{"formula": "diiron arsenide (Fe2As)", "sg": "P4/nmm", "xc": "r2SCAN meta-GGA", "maximum sphere-projected spin moment [Bohr magnetons]": 2.94, "experiment": "ordered moment 1.28 μB (Cu2Sb type, for Fe, M(I) site)"}
{"formula": "Cs2LiCeCl6 elpasolite", "xc": "HSE06 hybrid DFT", "calculated minimum direct band gap [eV]": 4.83}
{"formula": "DyTm5N6", "sg": "C2/m", "xc": "r2SCAN meta-GGA", "m_e* (DOS) [mₑ]": 0.58, "effective density of states in the conduction band at room temperature [per cm³]": 1.1e+19, "E_CB2 − E_CB1 [eV]": 1.62, "hole eff. mass [mₑ]": 0.47, "m_h* (DOS) [mₑ]": 1.1, "effective density of states at the valence band edge at room temperature [per cm³]": 3.1e+19}
{"formula": "CaCuO2", "sg": "Cmcm", "xc": "HSE06 hybrid DFT", "mean density of states in a window of roughly ±0.4 eV centred on E_F [states/eV per atom]": 0.113}